Simulation summary

Nb<sub>2</sub>V<sub>3</sub>Ga in Amm2, no. 38 by r²SCAN => Fermi velocity 2.21 10⁵ m/s
LuScIr in Pnma, no. 62 by r²SCAN => Fermi velocity 2.10 10⁵ m/s